DFT results

| compound | symmetry | system | functional | electronic heat capacity coefficient γ [mJ/(mol K²)] |
|---|---|---|---|---|
| Ba2MoWO6 | Fm-3m | - | PBEsol+DMFT | 43.82 |
| Zr3VSe8 | R-3m | sheet, 2 layers | PBEsol+DMFT | 40.22 |
| CrIr2Rh | I4/mmm | - | PBEsol+DMFT | 17.320 |
| Ta3Nb2W | Cmmm | - | PBEsol+DMFT | 17.340 |
| BaRuAs | P4/nmm | -2% isotropic strain within the (001) plane | PBEsol+DMFT | 6.078 |
| (110)-oriented RuRhCo surface | I4mm | slab thickness = 9.3 Å | PBEsol+DMFT | 19.713 |
| alpha-Sr2VO4 | I4/mmm | - | PBEsol+DMFT | 33.215 |
| ZrTiAu2Al2 | C2/m | - | PBEsol+DMFT | 20.964 |
| TiTeH2 | R-3m | - | PBEsol+DMFT | 2.200 |
| V3FeAl2C2 | P3m1 | -2% isotropic strain within the (0001) plane | PBEsol+DMFT | 44.400 |
| FeCo2B | Pnma | -0.5% isotropic strain within the (100) plane | PBEsol+DMFT | 47.88 |
| MgLaNi2Si2 | P-3m1 | (11-20) surface, 4.1 Å film | PBEsol+DMFT | 13.632 |